r²SCAN gives Rb2Zn3SiP4 (space group C222, #21) a conventional cell volume of 450.6 Å³ and a number of atoms in the cell of 20.

PET-MAD-S 1.6 (machine-learned potential) gives Mg2BeCd3Te6 (space group P3m1, #156) a conventional cell volume (12 atoms) of 391.3 Å³.